Calculated properties

We ran DFT (r2SCAN) on YScSn2 (Pmc21) and found that its E_above_hull is 85 meV atom⁻¹, its energy of cohesion is 4.38 eV per atom, its D(E_F) is 0.47 per eV per atom, its unrenormalised electronic heat capacity coefficient is 4.48 mJ/(mol K²), its calculated density is 5.99 g/cm³ and its ΔE_f with SOC is -0.713 eV per atom.

We ran DFT (r2SCAN) on La₈IrIn₂ (C2/m, monoclinic) and found that its E_above_hull is 30 meV atom⁻¹, its energy of cohesion is 4.39 eV per atom, its D(E_F) is 0.95 per eV per atom, its unrenormalised electronic heat capacity coefficient is 24.5 mJ/(mol K²), its calculated density is 7.28 g/cm³ and its ΔE_f with SOC is -0.449 eV per atom.

We ran DFT (r2SCAN) on TiNiPd₆ (P4/mmm, tetragonal) and found that its E_above_hull is 42 meV atom⁻¹, its energy of cohesion is 4.58 eV per atom, its D(E_F) is 0.68 per eV per atom, its unrenormalised electronic heat capacity coefficient is 12.80 mJ/(mol K²) and its calculated density is 10.69 g/cm³.

We ran DFT (r2SCAN) on Zr5Fe4Cu (P4/mmm) and found that its E_above_hull is 105 meV atom⁻¹, its energy of cohesion is 5.15 eV per atom, its D(E_F) is 0.77 per eV per atom, its unrenormalised electronic heat capacity coefficient is 18.2 mJ/(mol K²) and its calculated density is 7.36 g/cm³.